crystal & symmetry & theory & result \\
\hline
Ba2YAg5Se6 & C2/m, monoclinic & r²SCAN+rVV10 & Ag a-axis RMS displacement at 298 K 0.171 Å; root mean square displacement (RMSD) of Ag along the crystallographic b axis at 298 K 0.161 Å; √⟨u_c²⟩ of Ag at 298 K 0.138 Å; Ba a-axis RMS displacement at 298 K 0.115 Å; root mean square displacement (RMSD) of Ba along the crystallographic b axis at 298 K 0.099 Å; √⟨u_c²⟩ of Ba at 298 K 0.117 Å \\
TaV3O10 & P1, triclinic & HSE06 & calculated energy gap 3.12 eV \\